Calculated properties

BiK3O4 (#2) by r²SCAN => unit-cell volume (Z = 2) 303.0 Å³
LaPdNiSb2 (P4/nmm) by PET-OMat-S (machine-learned potential) => unit-cell volume (Z = 2) 216.3 Å³
Sn2Si5C (#8) by r²SCAN => volume of the unit cell 324.3 Å³, number of atoms in the cell 16
Ta2ZrTiSi2 (C2/m) by r²SCAN => unit cell volume 198.7 Å³, number of formula units Z 2